When V4Al5 [I4/mmm] is calculated with PET-OMat-S (machine-learned potential), the unit-cell volume (18 atoms) is 260.3 Å³.
When ordered AlAs0.8Sb0.2 [I-4] is calculated with r2SCAN meta-GGA, the unit-cell volume (20 atoms) is 481.5 Å³.
We ran r2SCAN meta-GGA on Zr2TiC [P-6m2] and found that its unit-cell volume is 137.8 Å³ and its number of formula units Z is 2.
When CaNb2Ru3 [P4/mmm] is calculated with DFT (PBEsol), the unit-cell volume (6 atoms) is 100.9 Å³.